DFT results

RbLiGeF6 [P312] by PET-MAD-S 1.6 (machine-learned potential) => isotropic shear modulus μ (Hill approximation) 15.24 GPa, VRH-averaged elastic modulus E 39.34 GPa, c11 53.35 GPa, c12 20.55 GPa, c13 19.60 GPa, c33 56.29 GPa
Sc2Fe3Co intermetallic [P6_3/mmc] by r2SCAN meta-GGA => unscreened plasma energy of the conduction electrons 2.90 eV, lowest of the three principal unscreened plasma energies 2.83 eV, lowest plasmon energy 8.92 eV, −ε_1/ε_2 at 633 nm 0.26, solar energy absorption of an opaque layer 40 %, light transmittance τ_v of a 10 nm layer 24 %
ilmenite CdSnO3, (10-10) biaxial strain, ε = -2.4% by DFT-LDA => strain energy 10.29 meV/atom, mean biaxial stress (tension positive) -5.515 GPa
WN(0001) [P-6m2]/InPO4(001) [Cmcm] by r2SCAN+rVV10 => shortest nearest-neighbour distance across the interface 1.85 Å, interfacial dipole energy 1.53 eV
Fe3Zn5 intermetallic [Cmmm], (1 1 0) slab by r2SCAN meta-GGA => E_surf 1.6 J/m²
SrNiTeO6 [P312] by r2SCAN and r2SCAN+U (remark: signs depend on the cell's orientation) => Pockels coefficient r22 -0.95 pm/V, Pockels coefficient r41 -0.28 pm/V
Hf3CoB7 (hafnium cobalt boride) [Cmcm] by r2SCAN meta-GGA => Im ε_inter at ħω = 0.5 eV 64, Im ε_inter at ħω = 0.75 eV 40, Im ε_inter at ħω = 1 eV 31, Im ε_inter at ħω = 1.25 eV 24, Im ε_inter at ħω = 1.5 eV 21, Im ε_inter at ħω = 2 eV 19
ZrRh4Zn3 intermetallic [P4/mmm] by r2SCAN meta-GGA => real dielectric function ε_1(633 nm) 7.5, imaginary relative permittivity (2nk) at 633 nm 21
Heusler Mn2VAl [Fm-3m] by PBE0 => net magnetization 1.2 μ_B/atom; vs measured: saturation moment per atom = 0.455 μB (L2_1)
Zr3Rh2IrAl3 intermetallic [P-62m] by r2SCAN meta-GGA => electronic density of states at the Fermi level N(E_F) 0.61 per eV per atom
AlNSBr3 [P21/c] by r2SCAN + SOC => r2SCAN gap with SOC 1.93 eV
CaFeAuSi2 (calcium iron gold silicide) [I-4m2] by PET-OMat-S (machine-learned potential) (remark: not the ground state) => volume per atom 17 A^3/atom
amorphous Zr64Ta36 oxide by r2SCAN+rVV10 (remark: a learned potential made the glass) => harmonic specific heat at 100 K 0.150 J/(g K), harmonic specific heat at 150 K 0.231 J/(g K), harmonic specific heat at 200 K 0.294 J/(g K), harmonic specific heat at 250 K 0.341 J/(g K), harmonic specific heat at 300 K 0.376 J/(g K), harmonic specific heat at 400 K 0.420 J/(g K)
GaAl3N4 (gallium aluminum nitride) [Pmn2_1], at 300 kelvin by r2SCAN meta-GGA => lattice thermal conductivity (k_L) 120 W/m-K, lattice contribution to thermal conductivity in the isotopically pure limit 120 W/m-K, polycrystalline lattice thermal conductivity (100 nm grain size) 30 W/m-K, lattice component of thermal diffusivity 49 mm²/s, constant-volume heat capacity 2.43 MJ/(m³ K), heat-capacity-weighted anharmonic phonon linewidth as a percentage of frequency 0.26
Ca2ZnGe2O7 [P-421m], electrons by HSE06 + SOC => S (300 K, doping 1e+18 cm⁻³) -381 μV K⁻¹, S (300 K, doping 1e+19 cm⁻³) -193 μV K⁻¹, S (300 K, doping 1e+20 cm⁻³) -58 μV K⁻¹
Ca5Mg2Ga2 intermetallic [Cmce] by r2SCAN meta-GGA => Ca 3d partial density of states at the Fermi level per eV per Ca atom 0.70, Ga 4s partial density of states at the Fermi level per eV per Ga atom 0.016, Ga 4p partial density of states at the Fermi level per eV per Ga atom 0.77
Na3PtSc3O8 (sodium platinum scandium oxide) [R-3m] by r2SCAN meta-GGA => average volume of sodium atoms by Bader partitioning 8.1 Å³, average volume of platinum atoms by Bader partitioning 13.1 Å³, average volume of scandium atoms by Bader partitioning 8.4 Å³, average volume of oxygen atoms by Bader partitioning 15.1 Å³
Ti2SnO (titanium tin oxide) [P6_3/mmc] by DFT (PBEsol) => volume per atom 14 A^3/atom
BaLa2O4 [Fd-3m], Mg on La's site, in the growth that favours it most by r2SCAN with HSE06 band edges => defect formation energy E^f for a mid-gap Fermi level 1.40 eV
LaTaO4 (lanthanum tantalum oxide) [P2_1/c] by r2SCAN meta-GGA => formation energy -3.4 eV/atom
RbLaBeSe3 (rubidium lanthanum beryllium selenide) [Cmcm] by r2SCAN+rVV10 => effective mass of holes in the a direction 0.50 m0, m_h* along b 4.9 m0, hole effective mass along the c axis 11 m0
Mg5Zr2Rh3 intermetallic [P4/mmm], (0 0 1) slab by r2SCAN meta-GGA => E_surf 0.7 J/m²
Mg4Ag5Bi [P4/mmm] by r2SCAN meta-GGA => a 3.369 Å
post-perovskite MgGeO3 [Cmcm] by DD-RSH-CAM with spin-orbit coupling => calculated excess of the smallest direct bandgap over the fundamental bandgap at the DD-RSH-CAM level 0.03 eV
Ag6Ga5 intermetallic [C2/m] by r2SCAN meta-GGA => average Bader charge of Ag -0.15 e, average Bader charge of Ga 0.18 e
O3-NaRhO2 [R-3m], Rh on Na's site by r2SCAN with HSE06 band edges (remark: further charges may be stable) => number of singly occupied orbitals in the 0 charge state 2
Sr2PdAl3 intermetallic [P6_3/mmc] by r2SCAN meta-GGA => resistivity–mean free path product along the worst axis 29.3 ×10⁻¹⁶ Ω m²
TaWMo4 intermetallic [Cmmm] by rev-vdW-DF2 => formation energy -0.1 eV/atom
Ti3MoFe8 intermetallic [R3m], (0001) slab by r2SCAN meta-GGA => E_surf 2.6 J/m²
ScOCl [Pmmn], oxygen vacancy by DD-RSH-CAM => double donor level (2+/+) above E_v 3.73 eV, double donor level (2+/+) below E_c 4.11 eV, donor level (+/0) above E_v 4.86 eV, donor level (+/0) below E_c 2.98 eV, acceptor level (0/−) above E_v 6.96 eV, acceptor level (0/−) below E_c 0.89 eV
CeCuAs2 (cerium copper arsenide) [P4/nmm] by r2SCAN meta-GGA => first-neighbor distance r(Cu–As) 2.50 Å, shortest As–As distance 2.82 Å, first-neighbor distance r(Ce–As) 3.04 Å
double perovskite Sr2CoTeO6, neutral tellurium vacancy, under tellurium-rich conditions by r2SCAN+U => unrelaxed formation energy E_f 12.91 eV, change in total magnetic moment 2 μB